| Compound | Space group | Functional | Unit cell volume (Z = 2) [Å³] |
|---|---|---|---|
| tetragonal Ag$_4$Sc | I4/m, No. 87 | DFT-PBEsol | 171.8 |